r²SCAN+rVV10 predicts that Sc₂O₂Se in P6₃/mmc has a density ρ of 4.70 g/cm3, an energy relative to competing phases of -13 meV per atom and an E_coh of 6.65 eV atom⁻¹.

When LiGaS2 (Pna21) is measured, the density is 2.94 g/cm³ (calculated X-ray density). vdW-DF3-opt2 gives LiGaS2 in P3121 a density ρ of 3.01 g/cm3 and an energy relative to competing phases of 82 meV per atom.

Experiment gives AgFeO2 (R-3m) a density of 6.39 g/cm³ (delafossite, single crystal, Berman balance in toluene). DFT (r2SCAN) gives delafossite AgFeO₂ in R3̄m a density ρ of 6.57 g/cm3, an energy relative to competing phases of -6 meV per atom and an E_coh of 4.42 eV atom⁻¹.

DFT (r2SCAN) gives LiZrIn₂ in Fm3̄m a density ρ of 6.41 g/cm3, an energy relative to competing phases of 183 meV per atom, an E_coh of 3.24 eV atom⁻¹ and a total density of states (TDOS) at E_F of 0.58 per eV per atom.

r²SCAN+rVV10 gives Pb₂SnF₆ in Pcc2 a density ρ of 7.24 g/cm3, an energy relative to competing phases of -1 meV per atom and an E_coh of 4.22 eV atom⁻¹.

DFT (PBEsol) predicts that UON in R3̄m has a density ρ of 12.12 g/cm3 and a total density of states (TDOS) at E_F of 1.07 per eV per atom.

DFT (r2SCAN) gives IrF₅ in C222₁ a density ρ of 5.63 g/cm3, an energy relative to competing phases of 3 meV per atom and an E_coh of 3.53 eV atom⁻¹.

r²SCAN+U gives AgPdVO₄ in Fdd2 a density ρ of 6.07 g/cm3 and an energy relative to competing phases of 68 meV per atom.

Measurements on Te2SO7 (Pmn21) find a density of 4.61 g/cm³ (calculated from X-ray cell). DFT (r2SCAN) predicts that Te₂SO₇ in Pmn2₁ has a density ρ of 4.48 g/cm3, an energy relative to competing phases of -51 meV per atom and an E_coh of 3.95 eV atom⁻¹.

DFT (r2SCAN) predicts that Sr₃Lu₂O₂F₈ in C2/m has a density ρ of 6.07 g/cm3, an energy relative to competing phases of 76 meV per atom and an E_coh of 5.91 eV atom⁻¹.

DFT (r2SCAN) gives LuTi₂Ge in Cmcm a density ρ of 7.40 g/cm3, an energy relative to competing phases of 8 meV per atom and an E_coh of 4.97 eV atom⁻¹.

DFT (PBE) predicts that Cs₆RbPdTe₂ in C2 has a density ρ of 3.38 g/cm3, an energy relative to competing phases of 48 meV per atom and an E_coh of 1.94 eV atom⁻¹.

DFT (r2SCAN) gives Gd₃NiGe₂ in Pnma a density ρ of 8.17 g/cm3, an energy relative to competing phases of -44 meV per atom, an E_coh of 4.92 eV atom⁻¹ and a total density of states (TDOS) at E_F of 0.41 per eV per atom.

DFT (r2SCAN) gives MgRh₂In in Fm3̄m a density ρ of 9.20 g/cm3, an E_coh of 4.35 eV atom⁻¹ and a total density of states (TDOS) at E_F of 0.32 per eV per atom.

When Ca3N2 (Ia-3) is measured, the density is 2.63 g/cm³ (288 to 298 K). DFT (r2SCAN) predicts that alpha-Ca₃N₂ has a density ρ of 2.66 g/cm3, an energy relative to competing phases of -63 meV per atom and an E_coh of 4.12 eV atom⁻¹.

r²SCAN+rVV10 predicts that BaCuSb in P6₃/mmc has a density ρ of 6.22 g/cm3, an energy relative to competing phases of -22 meV per atom, an E_coh of 3.89 eV atom⁻¹ and a total density of states (TDOS) at E_F of 0.06 per eV per atom.